First-principles data

Q: What does r2SCAN give for Mn4FeAl5 (space group C2/m)?
A: The maximum atomic magnetic moment μ_max is 3.20 Bohr magnetons, the magnetisation μ0M is 0.00 T, the absolute value of the spin polarization at EF is 0.00 % and the ferromagnetic stabilization energy relative to the lowest competing magnetic order is -36 meV per magnetic atom.